1. MgO (magnesium oxide) in Fm-3m, No. 225: DFT (r2SCAN) cell volume (Z = 4) 73.77 Å³
2. AgCuPdSn in F-43m: DFT (PBEsol) cell volume (16 atoms) 254.4 Å³
3. Na2Au in Pnma: DFT (r2SCAN) cell volume 286.1 Å³, number of atoms in the cell 12
4. VNi3 in Pmmn, No. 59: DFT (PBEsol) cell volume 86.12 Å³, number of formula units Z 2
5. Sc6WO12 in R-3, No. 148: r2SCAN+rVV10 cell volume (hexagonal axes) 640.7 Å³, number of formula units Z 3
6. LiCaSn in P-6m2, No. 187: WC cell volume 218.8 Å³, number of formula units Z 3, volume per atom 24.31 Å³
7. PdNb2S6 in C2/m, No. 12: vdW-DF-cx cell volume 338.9 Å³, number of atoms in the cell 18
8. HfFe6Sn6 in P6/mmm, No. 191: DFT (r2SCAN) cell volume 221.5 Å³, number of formula units Z 1
9. Sr2TiNbO6 in P4/mmm, No. 123: SCAN cell volume (10 atoms) 125.5 Å³
10. PtZrSe3Te in P3m1, No. 156: rev-vdW-DF2 cell volume 148.3 Å³, number of formula units Z 1
11. SrMnTc2O6 in Imm2, No. 44: r2SCAN+U cell volume 233.8 Å³, number of atoms in the cell 20
12. V3Cr2 in Fmmm, No. 69: PET-OMat-S (machine-learned potential) cell volume (Z = 4) 251.7 Å³
13. HgGa2S4 (mercury thiogallate) in C2, No. 5: DFT (PBEsol) cell volume 310.8 Å³, number of formula units Z 2
14. La2PtO4 in I4/mmm: DFT (PBEsol) cell volume 204.7 Å³, number of formula units Z 2
15. As2SSe2 in R-3m, No. 166: rev-vdW-DF2 cell volume (hexagonal axes) 334.9 Å³, number of formula units Z 3
16. ordered Pt3In0.5Al0.5 in P4/mmm, No. 123: WC cell volume 122.6 Å³, number of atoms in the cell 8
17. Y2TeS in R3m, No. 160: hybrid DFT (HSE06) cell volume (hexagonal axes) 296.0 Å³, number of formula units Z 3
18. Sc2HfPt3SnSb2 in Cmc21, No. 36: r2SCAN+rVV10 cell volume 727.9 Å³, number of formula units Z 4
19. ZrSi (zirconium monosilicide) in Pnma, No. 62: DFT (r2SCAN) cell volume (16 atoms) 282.2 Å³, volume per atom 17.64 Å³
20. Hf3B2 in P63/mmc, No. 194: DFT (PBE) cell volume 170.3 Å³, number of atoms in the cell 10
21. Ca3MgPAsI2 in Pm, No. 6: DFT (r2SCAN) cell volume (Z = 1) 236.2 Å³, volume per atom 29.53 Å³
22. ZrMo in P4/nmm: rev-vdW-DF2 cell volume (Z = 2) 74.83 Å³, volume per atom 18.71 Å³
23. CsCeTe2 in P63/mmc, No. 194: r2SCAN+rVV10 cell volume (Z = 2) 335.9 Å³
24. HT-clinoenstatite magnesium metasilicate: PBE+D3(BJ) cell volume 432.9 Å³, number of atoms in the cell 40
25. TaNb3N4 in R-3m: DFT (r2SCAN) cell volume (hexagonal axes) 257.2 Å³, number of formula units Z 3
26. TaMoRuCo5 in Pmm2, No. 25: DFT (r2SCAN) cell volume 95.73 Å³, number of formula units Z 1, volume per atom 11.97 Å³
27. Zr2VCoCu2 in C2/m, No. 12: DFT (PBEsol) cell volume (Z = 2) 174.6 Å³
28. Ta3NbSe2 in P4mm, No. 99: r2SCAN+rVV10 cell volume 113.1 Å³, number of formula units Z 1
29. L12 TiPt3 in Pm-3m, No. 221: DFT (r2SCAN) cell volume (4 atoms) 60.40 Å³
30. C18H12CuN2O2 in P21/c, No. 14: r2SCAN+rVV10 cell volume 651.0 Å³, number of atoms in the cell 70
31. Li2PbNBi in P4mm, No. 99: PET-OMAD-S (machine-learned potential) cell volume 94.82 Å³, number of formula units Z 1, volume per atom 18.96 Å³
32. BaAs2S4 in P21/c: HSEsol cell volume (56 atoms) 1341 Å³